First-principles data

Crystal	Space group	Functional	Remark	Formation energy [eV per atom]	measured
lithium cadmium iridium hydride (LiCdIrH₆)	F4̄3m	BLYP+D3(BJ)+SOC	-	-0.20	-
Tl₂Te₃O₇	P1̄	r2SCANh	-	-1.02	-
Yb-Ag-Al compound Yb₃Ag₂Al₇	R3̄m	r2SCAN meta-GGA	-	-0.42	-
magnesium scandium oxide (MgSc₃O)	Pm3̄m	RPA@r2SCAN	-	-1.28	-
Hf-Co-Rh-Zn compound HfCoRh₄Zn₂	P4/mmm	r2SCAN meta-GGA	-	-0.56	-
perovskite praseodymium scandate	-	r2SCAN meta-GGA	-	-3.77	-
zinc-blende CdTe	F-43m	r2SCAN+rVV10	-	-0.52	formation enthalpy = -102 kJ/mol (293 K)
strontium tin sulfide (Sr₃SnS₄)	Pmmm	r2SCAN+rVV10	-	-1.96	-
Ti-V-Sn compound TiV₂Sn	Ama2	r2SCAN meta-GGA	-	-0.20	-
barium europium silver arsenide (BaEuAg₂As₂)	P3̄m1	r2SCAN+rVV10	-	-0.94	-
Ir₂SiO₇	P2	r2SCAN+rVV10	-	-1.44	-
cesium lanthanum mercury telluride (CsLaHgTe₃)	Cmcm	r2SCAN+rVV10	-	-1.26	-
La2Ga4Al3	Cmce	r2SCAN meta-GGA	-	-0.51	-
Ce3Al	P63/mmc	DFT-LDA	-	-0.10	formation enthalpy = -22 kcal/mol (298 K)
silver niobium sulfide (AgNbS₃)	P1̄	r2SCAN+rVV10	-	-0.75	-
Sc-Pt-Zn compound Sc₂Pt₂Zn₁₅	R3̄m	r2SCAN meta-GGA	-	-0.33	-
Co-Rh-Pt compound CoRhPt₄	Cmmm	LAK	doubtful	-0.18	-
Sc4Zr2N3S3	C2/c	r2SCAN meta-GGA	-	-2.04	-
calcium cobalt tin germanide (CaCo₃SnGe)	P6̄m2	PET-OMat-S (machine-learned potential)	-	-0.17	-
ZnH12TeO9	R3	DFT-LDA	doubtful: it includes the strain energy of another functional's geometry	-1.34	-
SnHgCu₂STe₂Se	Cm	DFT (PBEsol)	-	-0.18	-
Cs₅SbO	Immm	r2SCAN+rVV10	-	-0.83	-
Chevrel-phase Mo₆MnSe₈	-	r2SCAN meta-GGA	-	-0.61	-
Ta-Nb-Ga compound TaNb₂Ga	P4/mmm	MS-PBEl	-	-0.23	-